At the PBEsol level, tetragonal tungsten trioxide in P4/ncc shows a unit-cell volume (16 atoms) of 217.0 Å³ and a volume per atom of 13.56 Å³. According to PBEsol, BeCd2HgTe4 in Pmm2 has a unit-cell volume of 246.6 Å³, a number of atoms in the cell of 8 and a volume per atom of 30.82 Å³. At the r²SCAN level, AgCuGeSe3 in Cc shows a unit-cell volume of 564.0 Å³ and a number of formula units Z of 4. According to PET-OMAD-S (machine-learned potential), zinc-blende boron phosphide in F-43m has a unit-cell volume of 92.28 Å³ and a number of atoms in the cell of 8. At the r2SCAN+D3(BJ) level, PNO2F6 in C2/m (remark: doubtful) shows a unit-cell volume of 226.8 Å³, a number of atoms in the cell of 20 and a volume per atom of 11.34 Å³. At the rev-vdW-DF2 level, Zr2WVS8 in Pmm2 shows a unit-cell volume of 236.6 Å³ and a number of formula units Z of 1. At the r²SCAN level, La6CoNiSn2 in I4/mmm shows a unit-cell volume of 609.0 Å³ and a number of formula units Z of 2. At the r2SCAN+rVV10 level, Ge3As2Se3 in P2 shows a unit-cell volume (Z = 1) of 211.8 Å³. At the rigid-ion Morse (force field) level, ordered Ba0.5Sr0.5TiO3 in R3m (remark: doubtful) shows a unit-cell volume (hexagonal axes, 30 atoms) of 373.9 Å³. At the HSE06 level, nickel niobate in P42/mnm shows a unit-cell volume of 202.3 Å³, a number of formula units Z of 2 and a volume per atom of 11.24 Å³. At the r²SCAN level, ordered RbBa0.5Sr0.5Sb in P-4m2 shows a unit-cell volume (6 atoms) of 285.1 Å³. According to PBE, YAuGe in P63mc has a unit-cell volume of 127.4 Å³ and a number of formula units Z of 2.